r2SCAN+rVV10 run on TlGeVTe3 [P21/m] finished: density of states at the Fermi level = 0.11 per eV per atom
r2SCAN run on MnRu2Ir5 [I4/mmm] finished: density of states at the Fermi level = 0.78 per eV per atom
r2SCAN run on BaYSn3 [Cmcm] finished: density of states at the Fermi level = 0.46 per eV per atom
r2SCAN run on MnNi6Zn3 [P21/m] finished: density of states at the Fermi level = 0.49 per eV per atom
r2SCAN run on TiFeRhPt [I-4m2] finished: density of states at the Fermi level = 0.66 per eV per atom
r2SCAN run on Y8Pd2Ag [C2/m] finished: density of states at the Fermi level = 0.99 per eV per atom
r2SCAN run on HfFeP [P-62m] finished: density of states at the Fermi level = 0.28 per eV per atom
r2SCAN run on Ti3RhPtIn3 [P-6] finished: density of states at the Fermi level = 0.47 per eV per atom